[MS2] AgTlSe2O8 (space group #12): computed VBM–CBM gap = 0.25 eV
[r²SCAN] BaPd3Ge (space group #74): computed VBM–CBM gap = 0.00 eV
[r²SCAN] NbVMo3 (space group #63): computed VBM–CBM gap = 0.00 eV
[LDA] InGa2N3 (space group Imm2), at 7.5 GPa: computed VBM–CBM gap = 1.02 eV